Simulation summary

Na2SrMg(PO4)2 [P21/c]
functional: G0W0 with the Bethe-Salpeter equation (from r2SCAN)
calculated optical bandgap at the G0W0/BSE level: 7.93 eV
lowest direct exciton energy (G0W0+BSE): 7.93 eV
calculated exciton binding energy included in the optical gap: 0.86 eV

CsNa2TaS4 [I-42m]
functional: G0W0 with the Bethe-Salpeter equation (from r2SCAN)
calculated optical bandgap at the G0W0/BSE level: 3.34 eV
lowest direct exciton energy (G0W0+BSE): 3.34 eV
calculated exciton binding energy included in the optical gap: 1.23 eV

KSiBO4 [P63]
functional: G0W0 with the Bethe-Salpeter equation (from r2SCAN)
calculated optical bandgap at the G0W0/BSE level: 7.79 eV
lowest direct exciton energy (G0W0+BSE): 7.88 eV
calculated exciton binding energy included in the optical gap: 0.91 eV

NaYOsH6 [F-43m]
functional: G0W0 with the Bethe-Salpeter equation (from r2SCAN)
calculated optical bandgap at the G0W0/BSE level: 3.78 eV
lowest direct exciton energy (G0W0+BSE): 3.83 eV
calculated exciton binding energy included in the optical gap: 0.60 eV

CsGaHP3O10 [P2/c]
functional: G0W0 with the Bethe-Salpeter equation (from r2SCAN)
calculated optical bandgap at the G0W0/BSE level: 7.75 eV
lowest direct exciton energy (G0W0+BSE): 7.75 eV
calculated exciton binding energy included in the optical gap: 0.99 eV

KNbS2 [P63/mmc]
functional: G0W0 with the Wannier-Mott model (from r2SCAN)
remark: estimated for the indirect exciton, with the direct one at 1.70 eV, and with the binding by the Wannier-Mott model
calculated optical bandgap at the G0W0/BSE level: 1.31 eV

MgP2H4 [P-4m2]
functional: G0W0 with the Bethe-Salpeter equation (from r2SCAN)
remark: estimated for the indirect exciton, with the direct one at 4.35 eV
calculated optical bandgap at the G0W0/BSE level: 4.16 eV